Calculated properties

We ran r2SCAN on SrPdZn₂Sn (Imm2, #44) and found that its CIELAB lightness L* is 84, its CIELAB a* is -3, its b* coordinate in CIELAB colour space is 4 and its chroma C* is 5.

When YNiGa3Al (Cmcm) is calculated with r2SCAN, the CIELAB lightness L* is 81, the CIELAB a* is 1, the b* coordinate in CIELAB colour space is 0.00 and the chroma C* is 1.

We ran r2SCAN on VPt₅Ge (P4/mmm, #123) and found that its CIELAB lightness L* is 83, its CIELAB a* is -1, its b* coordinate in CIELAB colour space is -1 and its chroma C* is 2.

We ran r2SCAN on CrB₄ (Immm, #71) and found that its CIELAB lightness L* is 73, its CIELAB a* is 0.00, its b* coordinate in CIELAB colour space is -1 and its chroma C* is 1.

We ran r2SCAN on PtZnGa (P4₂/mmc, #131) and found that its CIELAB lightness L* is 91, its CIELAB a* is -3, its b* coordinate in CIELAB colour space is 12 and its chroma C* is 12.

When Ti₄AsN₂ (Cmcm, #63) is calculated with r2SCAN, the CIELAB lightness L* is 80, the CIELAB a* is -1, the b* coordinate in CIELAB colour space is 6 and the chroma C* is 6.

When MgRh2Sn4 (R-3m) is calculated with r2SCAN, the CIELAB lightness L* is 74, the CIELAB a* is 8, the b* coordinate in CIELAB colour space is -1 and the chroma C* is 8.

We ran r2SCAN on LaIn (Cmcm) and found that its CIELAB lightness L* is 81, its CIELAB a* is 0.00, its b* coordinate in CIELAB colour space is 2 and its chroma C* is 2.

We ran r2SCAN on Zr₂Zn₂Ga (C2/m, #12) and found that its CIELAB lightness L* is 75, its CIELAB a* is 0.00, its b* coordinate in CIELAB colour space is 5 and its chroma C* is 5.

When Mo₄Zn₅ (I4/mmm, #139) is calculated with r2SCAN, the CIELAB lightness L* is 77, the CIELAB a* is 2, the b* coordinate in CIELAB colour space is -2 and the chroma C* is 2.

When Fe₄CoSi (P4/mmm, #123) is calculated with r2SCAN, the CIELAB lightness L* is 81, the CIELAB a* is -1, the b* coordinate in CIELAB colour space is 8 and the chroma C* is 8.

We ran r2SCAN on Fe₂ZnC (R3m, #160) and found that its CIELAB lightness L* is 76, its CIELAB a* is 3, its b* coordinate in CIELAB colour space is 3 and its chroma C* is 5.

When ZnIn5Ga4 (C2/m) is calculated with r2SCAN, the CIELAB lightness L* is 96, the CIELAB a* is 0.00, the b* coordinate in CIELAB colour space is 0.00 and the chroma C* is 0.00.

When Ta₂VCo₉ (P4/mmm, #123) is calculated with r2SCAN, the CIELAB lightness L* is 83, the CIELAB a* is 2, the b* coordinate in CIELAB colour space is -1 and the chroma C* is 2.

We ran r2SCAN on LaPtCuSn₂ (I4̄m2, #119) and found that its CIELAB lightness L* is 74, its CIELAB a* is 2, its b* coordinate in CIELAB colour space is 5 and its chroma C* is 6.

When Ca₂Pt₃ZnAl₄ (P4̄m2, #115) is calculated with r2SCAN, the CIELAB lightness L* is 88, the CIELAB a* is -2, the b* coordinate in CIELAB colour space is 7 and the chroma C* is 7.

When Sr2AgAu3Zn4 (P-4m2) is calculated with r2SCAN, the CIELAB lightness L* is 88, the CIELAB a* is -1, the b* coordinate in CIELAB colour space is 2 and the chroma C* is 2.

We ran r2SCAN on La₃Mg₇Ag₂ (R3̄m, #166) and found that its CIELAB lightness L* is 85, its CIELAB a* is -1, its b* coordinate in CIELAB colour space is 7 and its chroma C* is 8.

We ran r2SCAN on LaPd₄CuIn₂ (R3̄m, #166) and found that its CIELAB lightness L* is 79, its CIELAB a* is 2, its b* coordinate in CIELAB colour space is 7 and its chroma C* is 8.

We ran r2SCAN on Sc₃Pd₄In (R3̄m, #166) and found that its CIELAB lightness L* is 68, its CIELAB a* is 10, its b* coordinate in CIELAB colour space is 13 and its chroma C* is 16.

When Y₃Hf₃Rh₉Si₂ (P6̄2m, #189) is calculated with r2SCAN, the CIELAB lightness L* is 75, the CIELAB a* is 5, the b* coordinate in CIELAB colour space is 7 and the chroma C* is 9.

When Ti₂V₃B₆ (Cmmm, #65) is calculated with r2SCAN, the CIELAB lightness L* is 76, the CIELAB a* is 1, the b* coordinate in CIELAB colour space is 1 and the chroma C* is 2.

When Y3Mg3CuGe2 (P-62m) is calculated with r2SCAN, the CIELAB lightness L* is 79, the CIELAB a* is 0.00, the b* coordinate in CIELAB colour space is 0.00 and the chroma C* is 0.00.

We ran r2SCAN on Mg₅Pd₆Si (Cmmm, #65) and found that its CIELAB lightness L* is 81, its CIELAB a* is 3, its b* coordinate in CIELAB colour space is 19 and its chroma C* is 20.